Calculated properties

Formula  Space group  Method  Critical shear strain γ_c at peak stress [%]  Peak shear stress of the perfect crystal on (001) along the a axis [GPa]
Zr2InB2  P-6m2  r2SCAN  10  5.8